DFT results

Sc₆In₂O (scandium indium oxide) (P3̄m1), (202̄1) slab by r2SCAN → r2SCAN molecular adsorption energy of N₂ -4.46 eV